Calculated properties

GeHf4P in P4/mcc / r²SCAN / resistivity times mean free path along worst axis: 48.4 ×10⁻¹⁶ Ω m²
C4Ta2WZr in C2/m / r²SCAN+D3(BJ)+SOC / formation energy: -0.61 eV/atom
Ag2CdO4 in I4_1/a, Y_Cd center, μi fixed by the host's decomposition phases / r²SCAN with HSE06 band edges (remark: further charges may be stable) / formation energy with Fermi level in mid gap: -0.88 eV
orthorhombic lanthanum ferrite in Pnma, r2SCAN+U relaxed structure / r²SCAN+U with independent particles and HSE06's gap, where absorption reaches 1 per μm / theoretical optical gap: 3.75 eV
Te2V3 in I4/mmm / r²SCAN+rVV10 / layer thickness between outermost nuclei: 5.59 Å / layer strain when freed: 0.0 % / layer spacing in the crystal: 8.94 Å / shortest contact between layers: 4.10 Å
IrMoV14 in P4/mmm / r²SCAN / net magnetic moment: 0.11 μB/atom
Ag2Cl6Mn in P2_1/c / r²SCAN+U / states at the Fermi level per eV per atom of its element (Ag 4d): 0.54 / states at the Fermi level per eV per atom of its element (Mn 3d): 0.20 / states at the Fermi level per eV per atom of its element (Cl 3p): 0.31
Bi2TiY6 in P-62m / r²SCAN+rVV10 / nearest neighbours (Y–Ti): 3.01 Å / nearest neighbours (Y–Bi): 3.22 Å
Cu3OPSe3 in Cm / GW (G0W0 from r²SCAN) / quasiparticle weight at valence top: 0.72 / quasiparticle weight at conduction bottom: 0.76
Fe2Co in I4/mmm / r²SCAN / shear modulus: 105 GPa / Young's modulus: 268 GPa
Cs2NpPbS4 in P2/m / r²SCAN+rVV10 / mean electron effective mass: 12.00 m_e
GeTiZr in P-62m / r²SCAN / wavelength (dip in reflectance): 480 nm / reflectance (dip in reflectance): 38 %
AcCa2LiSe4 in P2/m / r²SCAN+rVV10 / energy above hull: 66 meV/atom / cohesive energy: 4.70 eV/atom / density: 4.82 g/cm³ / formation energy with spin-orbit coupling: -2.112 eV/atom
amorphous Ge47In19Se34 / r²SCAN+rVV10 (remark: a learned potential made the glass) / density: 5.36 g/cm³
tetragonal magnesium fluoride, Cl_F center / r²SCAN with HSE06 band edges / transition level above valence band (+1/0): 1.68 eV / transition level below conduction band (+1/0): 7.79 eV
O5Pr2Ti in Pnma / r²SCAN / rms displacement at 298 K (Pr, a): 0.071 Å / rms displacement at 298 K (Pr, b): 0.061 Å / rms displacement at 298 K (Pr, c): 0.072 Å / rms displacement at 298 K (Ti, a): 0.062 Å / rms displacement at 298 K (Ti, b): 0.073 Å / rms displacement at 298 K (Ti, c): 0.064 Å
AuO in C2/c, electrons as charge carriers / HSE06 with spin–orbit coupling / Seebeck coefficient at 600 K (doping 1e+18 per cm³): 33 μV/K / Seebeck coefficient at 600 K (doping 1e+19 per cm³): 22 μV/K / Seebeck coefficient at 600 K (doping 1e+20 per cm³): -81 μV/K / Seebeck coefficient at 600 K (doping 1e+21 per cm³): -86 μV/K
amorphous Si87B13 oxynitride with 79% N / r²SCAN (remark: a learned potential made the glass) / static dielectric constant: 7.622
Sr3Au4Si4 in Immm, (010) surface, ending in Sr3Au4Si4 over Sr3Au4Si4 / r²SCAN / surface energy: 0.98 J/m2
Ba2Zn5Al3 in P-4m2 / r²SCAN / states at the Fermi level per eV per atom of its element (Ba 5d): 1.08 / states at the Fermi level per eV per atom of its element (Zn 3d): 0.009 / states at the Fermi level per eV per atom of its element (Al 3p): 0.44
BaZn2O3 in Immm, Zn on Ba's site / r²SCAN with HSE06 band edges (remark: further charges may be stable) / emission width at 300 K (hole capture at charge -2): 0.66 eV
Sc4Rh2Pd3 in P-3m1 / r²SCAN / bulk modulus: 133 GPa
YSiSe3 in P21/c / HSE / theoretical band gap: 2.72 eV
bixbyite indium oxide, Mo_In–Ga_In center / HSE / binding energy (positive if they attract) (Ga_In(0) + Mo_In(+3) → Ga_In–Mo_In(+3)): 0.21 eV / binding energy (positive if they attract) (Ga_In(0) + Mo_In(+2) → Ga_In–Mo_In(+2)): 0.15 eV / binding energy (positive if they attract) (Ga_In(0) + Mo_In(+1) → Ga_In–Mo_In(+1)): 0.01 eV